Within DFT (PBEsol), CaPt8Zn23 in P4/mmm is found to have a cell volume of 451.2 Å³ and a number of atoms in the cell of 32.

Within DFT (PBEsol), orthorhombic PbSi3O8 in Immm is found to have a volume of the unit cell (24 atoms) of 224.3 Å³ and a volume per atom of 9.345 Å³.

trigonal InAl5P4As2 in P3m1 was studied in r2SCAN meta-GGA, where its cell volume V (12 atoms) equals 265.4 Å³.

Na2SiSeO6 in R3 was studied in r2SCAN+D3(BJ), where its unit cell volume (hexagonal axes) equals 310.7 Å³, its number of atoms in the cell equals 30 and its volume per atom equals 10.36 Å³.

Within PBE+D3(BJ), hexagonal Ga2NP in P-6m2 is found to have a unit cell volume of 78.23 Å³ and a number of atoms in the cell of 4.

monoclinic Y6Rh2O in P21/c was studied in r2SCAN meta-GGA, where its unit cell volume equals 424.6 Å³ and its number of atoms in the cell equals 18.

Within r2SCAN meta-GGA, orthorhombic PbSi6C3Ge4 in Imm2 is found to have a unit cell volume of 499.7 Å³ and a number of formula units Z of 2.

Within DFT (PBEsol), cubic AuIn2 in Fm-3m is found to have a volume of the unit cell of 280.3 Å³ and a number of atoms in the cell of 12.

orthorhombic Li5RhZn2 in Pbam was studied in r2SCAN meta-GGA, where its volume of the unit cell (Z = 2) equals 234.4 Å³ and its volume per atom equals 14.65 Å³.

Within rVV10, monoclinic Pd3NiSe8 in C2/m is found to have a cell volume of 493.5 Å³, a number of atoms in the cell of 24 and a volume per atom of 20.56 Å³.

triclinic V2Ni8AlGa in P-1 was studied in PET-OMat-S (machine-learned potential), where its unit cell volume equals 138.6 Å³, its number of formula units Z equals 1 and its volume per atom equals 11.55 Å³.

Within PET-OMat-S+D3(BJ) (machine-learned potential), orthorhombic silicon diphosphide in Pbam is found to have a unit-cell volume of 459.4 Å³ and a number of atoms in the cell of 24.

Within r2SCAN meta-GGA, UTcNi2 in P4/mmm is found to have a unit-cell volume of 56.92 Å³ and a number of atoms in the cell of 4.

Within PET-OMat-S (machine-learned potential), Zr2Ti3Ni2 in C2/m is found to have a conventional cell volume of 240.3 Å³ and a number of formula units Z of 2.

orthorhombic Ag2SnSSe2 in Cmc21 was studied in optB88-vdW, where its unit cell volume (24 atoms) equals 663.8 Å³ and its volume per atom equals 27.66 Å³.

tetragonal Rb2TeBr4I2 in I4/m was studied in DFT (PBEsol), where its unit cell volume (Z = 2) equals 668.2 Å³.

Within rVV10, ThMn12-type titanium beryllide is found to have a unit cell volume of 220.2 Å³ and a number of atoms in the cell of 26.

NaLi4NBr2 in R-3m was studied in HSE06 hybrid DFT, where its unit cell volume (hexagonal axes, Z = 3) equals 396.2 Å³ and its volume per atom equals 16.51 Å³.

Nb3Mo2Cu in Cmmm was studied in DFT (PBEsol), where its cell volume equals 380.2 Å³, its number of formula units Z equals 4 and its volume per atom equals 15.84 Å³.

tetragonal LaCuAuGa2 in I-4m2 was studied in r2SCAN meta-GGA, where its cell volume V (10 atoms) equals 197.3 Å³.

Within HSE06 hybrid DFT, tetragonal CeFeGe3 in I4mm is found to have a unit cell volume (Z = 2) of 175.1 Å³.

tetragonal CsBrF2 in P4/mmm was studied in r2SCAN meta-GGA, where its volume of the conventional unit cell equals 106.4 Å³ and its number of atoms in the cell equals 4.

Within DFT (PBEsol), trigonal Ge3Sn in P-3m1 is found to have a unit-cell volume (8 atoms) of 205.6 Å³ and a volume per atom of 25.70 Å³.

Hf4CoGa3 in Pmm2 was studied in PET-OMat-S (machine-learned potential), where its conventional cell volume (8 atoms) equals 145.0 Å³.